Simulation summary

| Compound | Space group | System | Method | Remark | Highest zone-center phonon frequency [cm-1] |
|---|---|---|---|---|---|
| Ag2HgSnS2Se2 | Fmm2 | +2.4% biaxial strain in the (001) plane | PET-OMAD-S (machine-learned potential) | without LO-TO splitting | 297 |
| tetragonal barium lanthanum niobium oxide (Ba2LaNbO6) | #87 | - | r2SCAN | has imaginary modes; without LO-TO splitting | 768 |